Computed values

ZrVGa (space group P4/nmm) (on the lattice of ZrVSi) was studied in DFT (r2SCAN), where its lowest zone-center optical phonon frequency (negative if imaginary) equals 119.4 1/cm.